{"compound": "Ti4GaSn", "space_group": "P-6m2", "system": "-4.5% biaxial strain in the (11-20) plane", "method": "PET-OMAD-S (machine-learned potential)", "volume per atom [Å³ per atom]": 15.8}
{"compound": "ordered zinc-blende SiGe", "system": "interstitial bromine diffusion, q=+1", "method": "HSE06", "remark": "At the highest saddle the closed shell isn't the lowest electronic state", "3D migration barrier [eV]": 1.95}
{"compound": "Y-Pt-Cu compound Y2Pt2Cu", "space_group": "Immm", "method": "r²SCAN", "modulus of rigidity [GPa]": 34.4, "Young's modulus E [GPa]": 94.3, "lateral contraction ratio ν": 0.37, "density ρ [g/cm3]": 10.4, "incompressibility K [GPa]": 123, "elastic anisotropy index Aᵁ": 1.3}
{"compound": "Nb2W4PtAl", "space_group": "Pm", "method": "PBEsol", "volume per atom [Å³ per atom]": 15.8}